Computed values

Be2CdZn3Te6 (P3m1) | PBEsol | lowest q = 0 optical phonon frequency ν_opt (minus sign if imaginary): 24.63 1/cm | direction-averaged optical dielectric constant: 8.514 | directionally averaged long-wavelength refractive index: 2.918